First-principles data

## Ag1 Ca2 O10 Ta3 in I4̄m2
DFT (r2SCAN) results
minimum energy separation to the next conduction band for states near the CBM: 0.26 eV
smallest separation ΔE_min to the next band for near-edge hole states: 0.00 eV
energy separation between the CBM and the opposite-spin conduction band edge: 0.00 eV
energy separation between the VBM and the opposite-spin valence band edge: 0.00 eV

## F4 Fe1 I1 Tl2 in P4/mmm
DFT (r2SCAN) results
minimum energy separation to the next conduction band for states near the CBM: 0.19 eV
smallest separation ΔE_min to the next band for near-edge hole states: 0.00 eV